Computed values

| compound | symmetry | system | theory | remark | result | expt. |
|---|---|---|---|---|---|---|
| orthorhombic FeGa5Zr6 | Immm, #71 | - | GAM | - | net magnetic moment μ 0.2 Bohr magnetons per atom | - |
| 37.9Bi2O3-62.1PbO glass (mol%) | - | - | r2SCAN+rVV10 | a learned potential made the glass; the cells have voids; this method failed its lab check; its conductivities tend to be low | κ_AF(600 K) 0.401 W/m-K | - |
| tetragonal ordered AgIn0.5Ga0.5 | P4/mmm, #123 | - | SevenNet-l3i5 (machine-learned potential) | - | mean atomic volume 20 Å^3/atom | - |
| monoclinic HfO4Zn2 | C2/m, #12 | - | HSE06+BSE | - | index of refraction at 589 nm (excitons included) 2.067 | - |
| orthorhombic manganese(II) fluoride | Pbcn, #60 | 300 K | r2SCAN+U | - | lattice component of thermal conductivity (κ_l) 4.2 W/m-K; lattice thermal conductivity without isotope scattering 4.2 W/m-K; κ_ph with boundary scattering for 100 nm grains 3.5 W/m-K; lattice thermal diffusivity (D_lat) 1.5 mm²/s; C_V 2.82 MJ/(m³ K); heat-capacity-weighted anharmonic linewidth (% of frequency) 3.5 | MnF2 (P42/mnm): thermal conductivity = 7.7 W/(m K) (single crystal, along a, 300 K) |
| MgScGaO4 | Imma | Zr on Sc's site | r2SCAN with HSE06 band edges | further charges may be stable | (1+/0) CTL above the VBM 4.33 eV; (1+/0) CTL below the CBM 0.45 eV | - |
| orthorhombic Ca2Sb2Zn | Cmc21, #36 | electrons | HSE06 with spin–orbit coupling | - | Seebeck coefficient (1e+18 cm⁻³ doping, 600 K) -445 uV/K; Seebeck coefficient (1e+19 cm⁻³ doping, 600 K) -275 uV/K; Seebeck coefficient (1e+20 cm⁻³ doping, 600 K) -108 uV/K | - |
| Nb(110) on YF3(111) (β-YF3 structure) | - | - | r2SCAN+rVV10 with HSE06 band edges | - | n-type Schottky barrier height 3.41 eV | - |